Calculated properties

Task: estimate the r2SCAN result for Y5Pt2As in I4/mcm.
Answer: convex hull distance ΔE_hull 88 meV per atom, cohesive energy 5.47 eV atom⁻¹, total DOS at the Fermi energy 0.70 per eV per atom, bare Sommerfeld coefficient 13.12 mJ/(mol K²), mass density 7.72 g cm⁻³ and spin-orbit-corrected formation energy per atom -1.111 eV atom⁻¹

Task: estimate the r²SCAN+rVV10, harmonic, at constant volume result for InSbSeS2 in R3m.
Answer: constant-volume heat capacity at 298 K (r2SCAN, harmonic approximation) 118.0 J/(mol K)

Task: estimate the r2SCAN result for C14 Laves phase LuRe2.
Answer: heat capacity C_v at 50 K 27.9 J/(mol K), heat capacity C_v at 100 K 55.8 J/(mol K), heat capacity C_v at 200 K 69.3 J/(mol K), heat capacity C_v at 298 K 72.3 J/(mol K), heat capacity C_v at 600 K 74.1 J/(mol K) and heat capacity C_v at 1000 K 74.7 J/(mol K)

Task: estimate the r2SCAN result for Mg6SnO8 in Fm-3m.
Answer: 50 K vibrational entropy 4 J/(mol K), 100 K vibrational entropy 32 J/(mol K), 200 K vibrational entropy 130 J/(mol K), 298 K vibrational entropy 230 J/(mol K), 600 K vibrational entropy 453 J/(mol K) and 1000 K vibrational entropy 634 J/(mol K)

Q: What does r2SCAN give for YAgCr2O8 in I-4?
A: The 50 K vibrational entropy is 20 J/(mol K), the 100 K vibrational entropy is 71 J/(mol K), the 200 K vibrational entropy is 172 J/(mol K), the 298 K vibrational entropy is 253 J/(mol K), the 600 K vibrational entropy is 427 J/(mol K) and the 1000 K vibrational entropy is 571 J/(mol K).

Q: What does r²SCAN, harmonic give for tetragonal LaVO4 in I41/amd?
A: The upper-to-lower edge frequency ratio of the lowest phonon band gap (r2SCAN, 1 if no gap) is 1.06, the r2SCAN zero-point vibrational energy is 68.4 meV per atom and the lattice vibrational entropy (r2SCAN, T = 298 K) is 127.8 J/(mol K).

Q: What does PBEsol+DMFT give for IrRhZnGa in F-43m ((110) in-plane biaxial strain of -3%)?
A: The electronic specific heat coefficient C_el/T is 2.376 mJ/(mol K²).

Task: estimate the r2SCAN result for Sr3GaN3 in P63/m.
Answer: heat capacity C_v at 50 K 35.7 J/(mol K), heat capacity C_v at 100 K 82.6 J/(mol K), heat capacity C_v at 200 K 129.5 J/(mol K), heat capacity C_v at 298 K 149.8 J/(mol K), heat capacity C_v at 600 K 167.3 J/(mol K) and heat capacity C_v at 1000 K 172.2 J/(mol K)

Task: estimate the r2SCAN result for Ni5Cu6 in C2/m.
Answer: convex hull distance ΔE_hull 50 meV per atom, cohesive energy 4.19 eV atom⁻¹, total DOS at the Fermi energy 0.82 per eV per atom, bare Sommerfeld coefficient 21.2 mJ/(mol K²) and mass density 9.31 g cm⁻³

Q: What does r2SCAN give for K2LuIrO6 in Fm-3m?
A: The convex hull distance ΔE_hull is 7 meV per atom, the cohesive energy is 4.91 eV atom⁻¹, the total DOS at the Fermi energy is 0.47 per eV per atom, the bare Sommerfeld coefficient is 11.2 mJ/(mol K²), the mass density is 6.66 g cm⁻³ and the spin-orbit-corrected formation energy per atom is -1.902 eV atom⁻¹.

Task: estimate the PBEsol+DMFT result for MoNbAs3 in C2/m.
Answer: electronic specific heat coefficient C_el/T 5.590 mJ/(mol K²)

Task: estimate the r2SCAN result for Sc4MgAg3 in Pmmm.
Answer: convex hull distance ΔE_hull 10 meV per atom, cohesive energy 3.51 eV atom⁻¹, total DOS at the Fermi energy 0.79 per eV per atom, bare Sommerfeld coefficient 14.80 mJ/(mol K²) and mass density 5.32 g cm⁻³

Task: estimate the PBEsol+DMFT result for Ni7Mg in Fm-3m ((001) in-plane biaxial strain of -1%).
Answer: electronic specific heat coefficient C_el/T 103.20 mJ/(mol K²)

Q: What does PBEsol+DMFT give for Ba2NbO4 in I4/mmm?
A: The electronic specific heat coefficient C_el/T is 12.033 mJ/(mol K²).

Q: What does r2SCAN give for Y3AuN in Pm-3m?
A: The convex hull distance ΔE_hull is 105 meV per atom, the cohesive energy is 5.22 eV atom⁻¹, the total DOS at the Fermi energy is 0.85 per eV per atom, the bare Sommerfeld coefficient is 10.05 mJ/(mol K²), the mass density is 7.44 g cm⁻³ and the spin-orbit-corrected formation energy per atom is -1.124 eV atom⁻¹.

Q: What does r2SCAN give for Cu2In2Se3S in C2?
A: The 50 K vibrational entropy is 47.2 J/(mol K), the 100 K vibrational entropy is 120.0 J/(mol K), the 200 K vibrational entropy is 230.4 J/(mol K), the 298 K vibrational entropy is 304.0 J/(mol K), the 600 K vibrational entropy is 440.0 J/(mol K) and the 1000 K vibrational entropy is 540.8 J/(mol K).

Task: estimate the r2SCAN result for RbNa2Pa2O7 in I4/mmm.
Answer: convex hull distance ΔE_hull 94 meV per atom, cohesive energy 5.87 eV atom⁻¹, total DOS at the Fermi energy 0.45 per eV per atom, bare Sommerfeld coefficient 12.6 mJ/(mol K²), mass density 6.14 g cm⁻³ and spin-orbit-corrected formation energy per atom -2.955 eV atom⁻¹

Task: estimate the r2SCAN result for La8Ge5Te in I-4.
Answer: convex hull distance ΔE_hull 20 meV per atom, cohesive energy 4.86 eV atom⁻¹, total DOS at the Fermi energy 0.78 per eV per atom, bare Sommerfeld coefficient 25.8 mJ/(mol K²), mass density 6.33 g cm⁻³ and spin-orbit-corrected formation energy per atom -1.068 eV atom⁻¹

Task: estimate the r2SCAN result for MgNbRuIr in F-43m.
Answer: softest optical mode frequency at q = 0 (negative if unstable) 183.9 cm⁻¹, directionally averaged linear coefficient of thermal expansion (CTE) at 300 K 6.461 ppm/K, Gruneisen gamma at 300 K 1.736, Cp (300 K) 91.84 J/(mol K) and entropy S at T = 298.15 K 111.92 J/(mol K)

Task: estimate the first-order quasi-harmonic phonons in HSE06 (with r²SCAN's k-mesh correction) result for B2AsP in P-4m2.
Answer: K_R (300 K, HSE06) 155.5 GPa, HSE06 direction-averaged linear CTE at 300 K 3.3 ppm/K, HSE06-calculated mean Grüneisen constant at 300 K 0.75, specific heat at constant pressure at 300 K calculated with HSE06 62.8 J/(mol K), thermal pressure coefficient γ_V at 300 K calculated with HSE06 1.54 MPa/K and HSE06 equilibrium volume at 300 K with phonon contributions 12.66 Å3/atom

Q: What does r2SCAN give for Ca3Pt8Ga in R3m?
A: The convex hull distance ΔE_hull is 64 meV per atom, the cohesive energy is 5.39 eV atom⁻¹, the total DOS at the Fermi energy is 0.43 per eV per atom, the bare Sommerfeld coefficient is 12.1 mJ/(mol K²), the mass density is 13.15 g cm⁻³ and the spin-orbit-corrected formation energy per atom is -0.820 eV atom⁻¹.

Task: estimate the r²SCAN+rVV10 result for La4GeAsTe2 in P2/m.
Answer: convex hull distance ΔE_hull 0.0 meV per atom, cohesive energy 5.35 eV atom⁻¹, total DOS at the Fermi energy 0.30 per eV per atom, bare Sommerfeld coefficient 5.68 mJ/(mol K²), mass density 6.22 g cm⁻³ and spin-orbit-corrected formation energy per atom -1.715 eV atom⁻¹

Q: What does r2SCAN give for Mg3Ag2In3 in R32?
A: The convex hull distance ΔE_hull is 53 meV per atom, the cohesive energy is 2.36 eV atom⁻¹, the total DOS at the Fermi energy is 0.37 per eV per atom, the bare Sommerfeld coefficient is 7.04 mJ/(mol K²) and the mass density is 6.19 g cm⁻³.

Q: What does r2SCAN give for Nd2BiO2 in I4/mmm (remark: 4f levels left out)?
A: The convex hull distance ΔE_hull is 0.0 meV per atom, the total DOS at the Fermi energy is 0.14 per eV per atom, the bare Sommerfeld coefficient is 1.65 mJ/(mol K²), the mass density is 7.83 g cm⁻³ and the spin-orbit-corrected formation energy per atom is -2.818 eV atom⁻¹.